DFT results

Li2ZnSnSe4 in Pc, Se vacancy, site 2a at 0.87 0.35 0.75, in the growth that favours it most | r2SCAN with HSE06 band edges (remark: further charges may be stable) | formation energy with Fermi level at valence band top (charge +2) -0.15 eV | formation energy with Fermi level at valence band top (charge +1) 0.42 eV | formation energy with Fermi level at valence band top (charge 0) 1.20 eV
dolomite calcium magnesium carbonate, O self-interstitial (O_{i}), in the growth regime where the defect forms most readily | r2SCAN with HSE06 band edges (remark: further charges may be stable) | formation energy with Fermi level at valence band top (charge +2) 2.32 eV | formation energy with Fermi level at valence band top (charge +1) 2.40 eV | formation energy with Fermi level at valence band top (charge 0) 3.34 eV | formation energy with Fermi level at valence band top (charge -1) 6.40 eV | formation energy with Fermi level at valence band top (charge -2) 9.27 eV
Sr3MoO6 in P21/c, F on O's site, site 4e at 0.4 0.24 0.06, in the growth that favours it most | r2SCAN with HSE06 band edges (remark: further charges may be stable) | formation energy with Fermi level at valence band top (charge +1) -2.85 eV | formation energy with Fermi level at valence band top (charge 0) 0.07 eV
Mg2GeSiN4 in Pmn21, Si on Ge's site, in the growth that favours it most | r2SCAN with HSE06 band edges | formation energy with Fermi level at valence band top (charge 0) 0.15 eV
SrCa3O4 in Pm-3m, vacant O site (Va_{O}), Wyckoff 3d, x = 0.5, y = 0, z = 0, most favourable chemical potentials for this defect | r2SCAN with HSE06 band edges (remark: further charges may be stable) | formation energy with Fermi level at valence band top (charge +2) -4.82 eV | formation energy with Fermi level at valence band top (charge +1) -2.72 eV | formation energy with Fermi level at valence band top (charge 0) 1.13 eV
half-Heusler yttrium palladium bismuthide, H interstitial (H_{i}), in the growth regime where the defect forms most readily | r2SCAN with HSE06 band edges | formation energy with Fermi level at valence band top (charge +1) 1.70 eV | formation energy with Fermi level at valence band top (charge 0) 1.54 eV | formation energy with Fermi level at valence band top (charge -1) 1.55 eV
AgCuS (silver copper sulfide) in Pnma, vacant Cu site (Va_{Cu}), in the growth regime where the defect forms most readily | r2SCAN with HSE06 band edges | formation energy with Fermi level at valence band top (charge 0) 0.63 eV | formation energy with Fermi level at valence band top (charge -1) 0.67 eV
RuP3 in P-1, H interstitial (H_{i}), in the growth regime where the defect forms most readily | r2SCAN with HSE06 band edges | formation energy with Fermi level at valence band top (charge +1) 0.47 eV | formation energy with Fermi level at valence band top (charge -1) 3.84 eV | formation energy with Fermi level at valence band top (charge -2) 6.07 eV